Researchers measured ZrNi2Ga (Fm-3m, Heusler, normal state, superconductivity suppressed by field) and found that its Sommerfeld coefficient is 17.32 mJ/(mol K²).

When CeRhIn5 (magnetically ordered state) is measured, the Sommerfeld coefficient is 59.99 mJ/(mol K²).

Researchers measured Pt0.565Ni0.435 (polycrystal, annealed to order, partially ordered) and found that its Sommerfeld coefficient is 12.47 mJ/(mol K²).

When Ce3Sn (Pm-3m, Cu3Au type) is measured, the Sommerfeld coefficient is 780 mJ/(mol K²).

When Pt is measured, the Sommerfeld coefficient is 6.82 mJ/(mol K²).

When Rh is measured, the Sommerfeld coefficient is 4.9 mJ/(mol K²).

Researchers measured V (Im-3m, A2) and found that its Sommerfeld coefficient is 9.82 mJ/(mol K²).

When FeSi (cubic, linear term below 0.1 K, from defect-induced carriers) is measured, the Sommerfeld coefficient is 5.1 mJ/(mol K²).

When YbIr2Zn20 (heavy fermion, low temperature) is measured, the Sommerfeld coefficient is 540 mJ/(mol K²).

When LaN is measured, the Sommerfeld coefficient is 3.5 mJ/(mol K²).

Researchers measured PrBa2Cu3O6 (linear term of insulating compound) and found that its Sommerfeld coefficient is 46 mJ/(mol K²).

When Fe (α, low temperature) is measured, the Sommerfeld coefficient is 5.02 mJ/(mol K²).

Researchers measured Nb3Sn (Pm-3n, A15) and found that its Sommerfeld coefficient is 54.8 mJ/(mol K²).

Researchers measured MoB2 and found that its Sommerfeld coefficient is 3.39 mJ/(mol K²).

Researchers measured Np (orthorhombic) and found that its Sommerfeld coefficient is 10 mJ/(mol K²).

Researchers measured UIr2Zn20 and found that its Sommerfeld coefficient is 451 mJ/(mol K²).